Calculated properties

PBEsol run on Zr8AuAl2Pb4N4 (space group Pm, monoclinic) finished: net moment = 0.00 μB/formula unit